Simulation summary

Formula	Symmetry	Case	Method	Share of polar phonons in the pure crystal's scattering of holes at 300 K [%]	Rate at which polar phonons scatter holes in the pure crystal at 300 K [per ps]	Seebeck coefficient with 10¹⁹ holes per cm³ at 300 K by AMSET [μV/K]
Li2CoRhS4	P-3m1	temperature: 300, bands: hse06, carriers: holes, doping: 19	AMSET without the carriers' screening of phonons (r²SCAN's bands fitted to HSE06's, with spin-orbit coupling)	89	22.1	443